1. SnGeO4 [Cmmm]: rigid-ion Morse (force field) conventional cell volume 127.6 Å³, number of formula units Z 2
2. ScLiSn [F-43m]: r2SCAN conventional cell volume 252.5 Å³, number of atoms in the cell 12, volume per atom 21.04 Å³
3. LaY5Ni4Au4 [P1]: MACE-MPA-0 (machine-learned potential) conventional cell volume 307.6 Å³, number of formula units Z 1
4. LuAuO2 [R-3m]: r²SCAN+rVV10 conventional cell volume (hexagonal axes) 185.0 Å³, number of atoms in the cell 12
5. CdHgS2 [P3m1]: MACE-MPA-0 (machine-learned potential) conventional cell volume 106.9 Å³, number of formula units Z 1
6. MoCr [Pm-3m]: PBE conventional cell volume (Z = 1) 27.44 Å³
7. HfTa3C2As2 [P3m1]: PET-OMat-S (machine-learned potential) conventional cell volume (Z = 1) 117.8 Å³
8. SrAs2O6 [P63/mcm]: HSE06 conventional cell volume 223.0 Å³, number of formula units Z 2